First-principles data

r2SCAN+U gives Li5Ni4FeO10 (C2/m) an energy of formation of -1.58 eV/atom.
r2SCAN meta-GGA predicts that Hf2Ni3Ag (No. 99) has an interband ε2 (3 eV) of 21 and an interband ε2 (5 eV) of 9.4.
HSE06 hybrid DFT gives Ba5Ca2Ta3O15 (No. 87) a computed band gap of 0.00 eV.
r2SCAN+rVV10 gives K5AgO2Se (P4/mmm) a volume of 27.8 Å³/atom.
r2SCAN meta-GGA predicts that B1 AlN (temperature: 300, grain: 2) has a lattice thermal conductivity in its best direction at 300 K by the Boltzmann equation in r2SCAN of 75.31 W/(m K), a mean lattice thermal conductivity with one isotope of each element at 300 K by the Boltzmann equation in r2SCAN of 75.35 W/(m K), a share of the heat-carrying phonons' scattering that is by four-phonon collisions at 300 K by the Boltzmann equation in r2SCAN of 5.6 %, a free path beyond which half of the heat is carried at 300 K by the Boltzmann equation in r2SCAN of 66.7 nm, a lattice thermal conductivity along a at 300 K by the Boltzmann equation in r2SCAN of 75.31 W/(m K) and a lattice thermal conductivity along b at 300 K by the Boltzmann equation in r2SCAN of 75.31 W/(m K). As measured, AlN (2H, P63mc) has a thermal conductivity of 2.85 W/(cm K), or 285 W/(m K).
r2SCAN meta-GGA gives YbIn2P2 (R-3m) a mean Bader basin volume (Yb) of 16.2 Å³, a mean Bader basin volume (In) of 24.7 Å³ and a mean Bader basin volume (P) of 27.9 Å³.
r2SCAN+rVV10 predicts that amorphous Si54Na30B16 oxide (remark: a learned potential made the glass) has a harmonic heat capacity (500 K) of 1.04 J/(g K) and a harmonic heat capacity (600 K) of 1.10 J/(g K).
r2SCAN meta-GGA predicts that NiGa5 (No. 140) has a bulk modulus of 91 GPa.